According to hybrid DFT (HSE06), β-Si3N4 has a lattice contribution to the thermal conductivity at 300 K, maximum over all directions (Boltzmann transport, HSE06) of 325.01 W/mK.